First-principles data

r2SCAN run on UHfN2 (No. 166) finished: maximum local magnetic moment = 1.63 Bohr magnetons, spontaneous magnetization = 0.47 T, abs(P(E_F)) = 8 %, magnetic energy difference ΔE = E_other − E_FM (lowest-energy other order) = 4 meV per magnetic atom